Calculated properties

[r2SCAN+rVV10 shifted to the HSE06 gap] RbNaCuBr4 (P-1, No. 2): RI at 589 nm (26° from the c axis) = 1.66, real part of the refractive index at 589 nm with the electric field 44° off the b axis = 1.91, n(589 nm) nearly ⊥ bc = 2.86
[r2SCAN+U] NiMn2(PO4)3 (C2, No. 5): magnetization M = 0.00 Bohr magnetons per atom
[DFT (PBEsol)] Ru3Al5 (Cmm2) (remark: doubtful: it relaxed to a cell whose proportions differ from the given one's by over 8%): lowest Γ-point phonon frequency excluding acoustic modes (imaginary reported as negative) = -36.32 cm^-1
[r2SCAN meta-GGA] BiSc(BO3)2 (R-3), self-trapped electron: polaron binding energy = 0.74 eV, depth of the level below the bottom of the conduction band = 2.35 eV, strain energy of the distorted lattice = 1.61 eV